First-principles data

Mn-Fe-Al compound MnFe₂Al₃ (P4/mmm); HSE (remark: doubtful: it relaxed to a cell whose proportions differ from the given one's by over 8%); magnetic moment per formula unit: 8.96 μB
Pb5InTe4 (I4/mmm); r2SCAN+rVV10; total spin moment per formula unit: 0.00 μB
lead hafnium oxide Pb₂HfO₄ (P4₂/mbc); HSE; net moment: 0.00 μB/formula unit
Gd-Ir-Al compound Gd₂Ir₃Al₉ (Cmcm); PBE+U; net magnetic moment: 0.00 μB/formula unit
Y-Be-Al compound YBeAl₃ (I4mm); r²SCAN; net magnetic moment: 0.00 μB per formula unit
VPt3 (Pm-3m); DFT-LDA; net magnetic moment: 1.27 μB per formula unit
Li5PaO5 (C2/m); r²SCAN; magnetic moment: 0.00 μB/formula unit
manganese vanadium oxide MnVO₄ (Cmmm); LAK; net moment: 4.00 μB/formula unit